Calculated properties

According to r2SCAN, MnRuAs [P-62m] has a ρ of 8.66 g/cm3, an energy relative to competing phases of -73 meV/atom, an E<sub>coh</sub> of 4.52 eV/atom and a D(E<sub>F</sub>) of 0.20 per eV per atom.
According to r2SCAN, tetragonal GeNb<sub>2</sub>N<sub>4</sub> [P4<sub>1</sub>2<sub>1</sub>2] has a ρ of 6.53 g/cm3, an E<sub>coh</sub> of 5.92 eV/atom and a D(E<sub>F</sub>) of 0.23 per eV per atom.
At the PBEsol level, antifluorite Be<sub>2</sub>Si shows a ρ of 2.10 g/cm3, an energy relative to competing phases of 229 meV/atom and a D(E<sub>F</sub>) of 0.14 per eV per atom.
According to r2SCAN, Mg3MoN4 [I-42m] has a ρ of 3.63 g/cm3, an energy relative to competing phases of 39 meV/atom and an E<sub>coh</sub> of 4.70 eV/atom.
According to r2SCAN+rVV10, monoclinic Rb<sub>7</sub>O<sub>3</sub> [P2/m] (spin polarisation off) has a ρ of 2.55 g/cm3, an E<sub>coh</sub> of 2.40 eV/atom and a D(E<sub>F</sub>) of 0.224 per eV per atom.
At the r2SCAN+rVV10 level, orthorhombic AgBi<sub>2</sub>GaO<sub>5</sub> [Pcca] shows a ρ of 8.35 g/cm3, an energy relative to competing phases of 152 meV/atom and an E<sub>coh</sub> of 4.09 eV/atom.
According to r2SCAN+U, Ho8Cr7SbO32 [I222] has a ρ of 6.10 g/cm3 and an energy relative to competing phases of 26 meV/atom.
According to r2SCAN, AgSnGeO5 [C2/c] has a ρ of 6.25 g/cm3.
At the r2SCAN level, orthorhombic Y<sub>3</sub>CS<sub>2</sub> [Immm] shows a ρ of 4.80 g/cm3, an energy relative to competing phases of 33 meV/atom, an E<sub>coh</sub> of 6.11 eV/atom and a D(E<sub>F</sub>) of 0.25 per eV per atom.
According to r2SCAN, tetragonal LaAg<sub>2</sub>BiO<sub>2</sub>Se<sub>2</sub> [P4mm] has a ρ of 7.98 g/cm3.
According to r2SCAN, triclinic CuTi(PO<sub>4</sub>)<sub>2</sub> [P1] has a ρ of 3.47 g/cm3.
At the r2SCAN level, tetragonal Ta<sub>2</sub>MoC<sub>2</sub> [P4/m] shows a ρ of 12.90 g/cm3, an energy relative to competing phases of 68 meV/atom, an E<sub>coh</sub> of 7.85 eV/atom and a D(E<sub>F</sub>) of 0.34 per eV per atom.